[r2SCAN+rVV10] orthorhombic MgSb3 (Cmcm, no. 63): mean Bader basin volume (Mg) = 7.8 Å³, mean Bader basin volume (Sb) = 34.8 Å³
[r2SCAN+rVV10] rhombohedral PaNI (R-3m, no. 166): mean Bader basin volume (Pa) = 19.4 Å³, mean Bader basin volume (N) = 13.4 Å³, mean Bader basin volume (I) = 40.3 Å³
[r2SCAN+U] tetragonal Ti3CoBa8Si8O32 (P4, no. 75): mean Bader basin volume (Ba) = 24.5 Å³, mean Bader basin volume (Co) = 8.3 Å³, mean Bader basin volume (Ti) = 7.8 Å³, mean Bader basin volume (Si) = 2.8 Å³, mean Bader basin volume (O) = 16.0 Å³
[r2SCAN+rVV10] monoclinic ZrCuLiTe3 (C2/m, no. 12): mean Bader basin volume (Li) = 4.2 Å³, mean Bader basin volume (Cu) = 15.1 Å³, mean Bader basin volume (Zr) = 15.1 Å³, mean Bader basin volume (Te) = 40.6 Å³
[r2SCAN meta-GGA] Sc(H2PO4)3 (R3c): mean Bader basin volume (Sc) = 8.2 Å³, mean Bader basin volume (H) = 1.7 Å³, mean Bader basin volume (P) = 2.9 Å³, mean Bader basin volume (O) = 18.0 Å³
[r2SCAN meta-GGA] rhombohedral Re2KCsO8 (R-3m, no. 166): mean Bader basin volume (Cs) = 36.0 Å³, mean Bader basin volume (K) = 19.4 Å³, mean Bader basin volume (Re) = 11.9 Å³, mean Bader basin volume (O) = 18.9 Å³
[r2SCAN meta-GGA] orthorhombic AuNi3Zr8 (C222, no. 21): mean Bader basin volume (Zr) = 18.6 Å³, mean Bader basin volume (Ni) = 18.2 Å³, mean Bader basin volume (Au) = 24.7 Å³
[r2SCAN+rVV10] orthorhombic C10H10BCl2F4Mo (Pmmn, no. 59): mean Bader basin volume (Mo) = 12.3 Å³, mean Bader basin volume (B) = 1.0 Å³, mean Bader basin volume (C) = 9.9 Å³, mean Bader basin volume (H) = 5.1 Å³, mean Bader basin volume (Cl) = 30.6 Å³, mean Bader basin volume (F) = 15.6 Å³
[r2SCAN+rVV10] ZrGeTe3Se (Cmc21): mean Bader basin volume (Zr) = 14.4 Å³, mean Bader basin volume (Ge) = 19.8 Å³, mean Bader basin volume (Te) = 35.9 Å³, mean Bader basin volume (Se) = 32.0 Å³
[r2SCAN meta-GGA] LiZnRhF6 (P42nm): mean Bader basin volume (Li) = 2.9 Å³, mean Bader basin volume (Zn) = 8.6 Å³, mean Bader basin volume (Rh) = 12.0 Å³, mean Bader basin volume (F) = 12.8 Å³
[r2SCAN meta-GGA] cubic Co2Nb4N (Fd-3m, no. 227): mean Bader basin volume (Nb) = 14.6 Å³, mean Bader basin volume (Co) = 14.6 Å³, mean Bader basin volume (N) = 10.0 Å³
[r2SCAN meta-GGA] rhombohedral Fe8Ti3Si (R3m, no. 160): mean Bader basin volume (Ti) = 10.6 Å³, mean Bader basin volume (Fe) = 13.3 Å³, mean Bader basin volume (Si) = 17.1 Å³
[r2SCAN+U+rVV10] triclinic OsFe2Cl8 (P1, no. 1): mean Bader basin volume (Fe) = 10.9 Å³, mean Bader basin volume (Os) = 13.7 Å³, mean Bader basin volume (Cl) = 27.2 Å³
[r2SCAN+rVV10] monoclinic SnPdS4 (P2/m, no. 10): mean Bader basin volume (Pd) = 13.9 Å³, mean Bader basin volume (Sn) = 14.3 Å³, mean Bader basin volume (S) = 25.0 Å³
[r2SCAN meta-GGA] ZrCoIrIn (F-43m): mean Bader basin volume (Zr) = 12.8 Å³, mean Bader basin volume (Co) = 14.3 Å³, mean Bader basin volume (Ir) = 23.1 Å³, mean Bader basin volume (In) = 16.0 Å³
[r2SCAN meta-GGA] orthorhombic VLiRb2O4 (Cmc21, no. 36): mean Bader basin volume (Rb) = 25.7 Å³, mean Bader basin volume (Li) = 3.0 Å³, mean Bader basin volume (V) = 7.5 Å³, mean Bader basin volume (O) = 18.2 Å³
[r2SCAN+U] orthorhombic Fe2Te3O9 (Pnma, no. 62): mean Bader basin volume (Fe) = 8.0 Å³, mean Bader basin volume (Te) = 16.3 Å³, mean Bader basin volume (O) = 13.4 Å³
[r2SCAN meta-GGA] tetragonal MgFr2H4 (I4/mmm, no. 139): mean Bader basin volume (Fr) = 40.7 Å³, mean Bader basin volume (Mg) = 6.5 Å³, mean Bader basin volume (H) = 14.0 Å³
[r2SCAN meta-GGA] ScPt2Al (Pmmm): mean Bader basin volume (Sc) = 10.2 Å³, mean Bader basin volume (Pt) = 24.1 Å³, mean Bader basin volume (Al) = 5.0 Å³
[r2SCAN+rVV10] orthorhombic CdNaK2Cl5 (Cmc21, no. 36): mean Bader basin volume (K) = 21.0 Å³, mean Bader basin volume (Na) = 9.5 Å³, mean Bader basin volume (Cd) = 16.4 Å³, mean Bader basin volume (Cl) = 33.8 Å³
[r2SCAN+rVV10] triclinic C10H9I3N2 (P-1, no. 2): mean Bader basin volume (C) = 10.8 Å³, mean Bader basin volume (H) = 5.5 Å³, mean Bader basin volume (N) = 15.3 Å³, mean Bader basin volume (I) = 46.3 Å³
[r2SCAN meta-GGA] trigonal LaSc3B4O12: mean Bader basin volume (La) = 17.5 Å³, mean Bader basin volume (Sc) = 9.0 Å³, mean Bader basin volume (B) = 1.6 Å³, mean Bader basin volume (O) = 14.3 Å³
[r2SCAN meta-GGA] trigonal Al2Ta3TiC2 (P3m1, no. 156): mean Bader basin volume (Ti) = 10.0 Å³, mean Bader basin volume (Ta) = 15.0 Å³, mean Bader basin volume (Al) = 17.8 Å³, mean Bader basin volume (C) = 11.3 Å³
[r2SCAN meta-GGA] hexagonal IrCr2C (P63/mmc, no. 194): mean Bader basin volume (Cr) = 8.6 Å³, mean Bader basin volume (Ir) = 17.9 Å³, mean Bader basin volume (C) = 9.2 Å³
[r2SCAN meta-GGA] trigonal Cu2BaLiP2 (P-3m1, no. 164): mean Bader basin volume (Li) = 3.2 Å³, mean Bader basin volume (Ba) = 26.1 Å³, mean Bader basin volume (Cu) = 14.5 Å³, mean Bader basin volume (P) = 23.8 Å³
[r2SCAN meta-GGA] orthorhombic Hg2KF7 (Cmmm, no. 65): mean Bader basin volume (K) = 22.9 Å³, mean Bader basin volume (Hg) = 14.8 Å³, mean Bader basin volume (F) = 15.8 Å³
[r2SCAN+rVV10] C10H22I2N10NiS2 (P-1): mean Bader basin volume (Ni) = 9.1 Å³, mean Bader basin volume (C) = 10.1 Å³, mean Bader basin volume (N) = 12.5 Å³, mean Bader basin volume (H) = 5.3 Å³, mean Bader basin volume (S) = 24.4 Å³, mean Bader basin volume (I) = 56.1 Å³
[r2SCAN meta-GGA] tetragonal GaPtSrGe2 (I-4m2, no. 119): mean Bader basin volume (Sr) = 18.4 Å³, mean Bader basin volume (Pt) = 24.8 Å³, mean Bader basin volume (Ga) = 16.9 Å³, mean Bader basin volume (Ge) = 20.4 Å³
[r2SCAN meta-GGA] rhombohedral Al2GaAgSc4 (R-3m, no. 166): mean Bader basin volume (Sc) = 12.4 Å³, mean Bader basin volume (Ag) = 26.2 Å³, mean Bader basin volume (Ga) = 26.9 Å³, mean Bader basin volume (Al) = 26.4 Å³
[r2SCAN meta-GGA] monoclinic Y6Si2Se3S (C2/m, no. 12): mean Bader basin volume (Y) = 16.0 Å³, mean Bader basin volume (Si) = 33.5 Å³, mean Bader basin volume (Se) = 32.5 Å³, mean Bader basin volume (S) = 28.8 Å³
[r2SCAN meta-GGA] tetragonal AuRhFe2 (I4/mmm, no. 139): mean Bader basin volume (Fe) = 10.8 Å³, mean Bader basin volume (Rh) = 16.2 Å³, mean Bader basin volume (Au) = 18.3 Å³
[r2SCAN meta-GGA] Nb3InSn (P21/m): mean Bader basin volume (Nb) = 17.8 Å³, mean Bader basin volume (In) = 20.8 Å³, mean Bader basin volume (Sn) = 22.6 Å³